Computed values

rhombohedral vanadium molybdenum oxide (V₃MoO₆) (R3, rhombohedral), gap: own, wavelength: 589, thickness: 50 by r2SCAN with independent particles and r2SCAN's gap → optical absorption coefficient α at 589 nm 31.67 per μm, photovoltaic efficiency limit for an absorber thickness of 50 nm 0.1 %, electronic contribution to the relative permittivity at the independent-particle level 24.64